Simulation summary

With r2SCAN, we obtain for cubic ScIrSb (space group No. 216) a total spin moment of 0.00 μB/formula unit.
Calculations on orthorhombic CsAc$_{2}$CuS$_{4}$ (space group No. 63) with r2SCAN+rVV10 yield a total spin moment of 0.00 μB/formula unit.